Simulation summary

Crystal	Symmetry	Method	Result
NbHf$_{8}$C$_{6}$	C2/m	PET-OMAD-S (machine-learned potential)	unit cell volume (Z = 2) 432.3 Å³
Ba4AsI5	C2/m	r2SCAN	unit cell volume (Z = 2) 989.8 Å³
AgSbBr4	P2/c	r2SCAN+rVV10	unit-cell volume 367.6 Å³; number of formula units Z 2
Co$_{6}$FePt	Cmmm	PET-OMat-S (machine-learned potential)	unit cell volume 187.0 Å³; number of formula units Z 2
MoCuKN$_{2}$	P$\bar{4}$m2	PBE	volume of the unit cell (Z = 1) 84.24 Å³; volume per atom 16.85 Å³
CaO$_{2}$	Immm	r2SCAN+D3(BJ)+SOC	unit cell volume 75.29 Å³; number of formula units Z 2
YMoF6	R-3	r2SCAN+U	unit cell volume (hexagonal axes) 428.9 Å³; number of formula units Z 3
TiVMoGa4	I-4m2	LDA+SOC	unit cell volume 203.1 Å³; number of formula units Z 2
MgK$_{2}$GeS$_{4}$	I$\bar{4}$2m	SevenNet-l3i5 (machine-learned potential)	cell volume V (Z = 2) 401.0 Å³
Mo$_{3}$NbS$_{2}$Se$_{6}$	P3m1	LDA	conventional cell volume (Z = 1) 229.3 Å³
AuTlRb$_{2}$S$_{2}$	C2/c	PBEsol	volume of the unit cell 778.6 Å³; number of atoms in the cell 24; volume per atom 32.44 Å³
tetragonal LaOCl	P4/nmm	HSE06	volume of the conventional unit cell (Z = 2) 117.5 Å³
PuCu$_{2}$LaO$_{2}$S$_{2}$	P4mm	r2SCAN	unit cell volume 131.0 Å³; number of formula units Z 1
PtSiS	R3m	r2SCAN+D4	unit-cell volume (hexagonal axes, 9 atoms) 160.5 Å³
Zr2Cu3	P4/nmm	PBEsol	unit cell volume 156.9 Å³; number of atoms in the cell 10
In$_{3}$ScO$_{6}$	Pmn2$_{1}$	PBEsol	unit cell volume 228.2 Å³; number of formula units Z 2
NbP	P6$_{3}$mc	PBE	volume of the conventional unit cell (4 atoms) 78.64 Å³
AlLu$_{2}$As$_{3}$	P$\bar{6}$m2	PET-OMat-S (machine-learned potential)	unit cell volume 133.4 Å³; number of formula units Z 1
Co$_{2}$CuAs$_{2}$O$_{8}$	P$\bar{1}$	r2SCAN+rVV10	unit cell volume 152.2 Å³; number of atoms in the cell 13
orthorhombic SiSe2	Ibam	r2SCAN+rVV10	conventional cell volume 335.9 Å³; number of atoms in the cell 12; volume per atom 27.99 Å³
Nb$_{2}$TeSe$_{3}$	P3m1	r2SCAN+rVV10	cell volume V 141.9 Å³; number of formula units Z 1
Sn$_{3}$Co$_{2}$	P$\bar{3}$m1	HISS	volume of the unit cell (Z = 1) 83.78 Å³
Rb3WO3F3	R3	r2SCAN	unit-cell volume (hexagonal axes) 571.2 Å³; number of formula units Z 3
PdSe2Br6	P-1	rVV10	cell volume (Z = 1) 275.0 Å³